Computed values

Compound	Functional	Result
interface between Pt (001) and PdCoO2 (01−11) (delafossite structure)	r2SCAN+rVV10	work of separation 2.37 J/m²; work of adhesion (at most twice the metal's surface energy) 2.37 J/m²; contact angle 93 degrees; spacing 1.41 Å
interface between Zn (0001) and Ti-ended Ti3SiC2 (0001) (312 MAX structure)	r2SCAN+rVV10	work of separation 3.53 J/m²; contact angle 0 degrees; spacing 2.25 Å
Pnma CaZrO3(010) on F-43m ZnS(110)	r2SCAN+rVV10	work of separation 1.06 J/m²; shortest distance across 2.02 Å; interface dipole -1.39 eV
Fm-3m SrO(100) on F-43m InP(100)	r2SCAN+rVV10	work of separation 0.826 J/m²; shortest distance across 2.17 Å; interface dipole -2.26 eV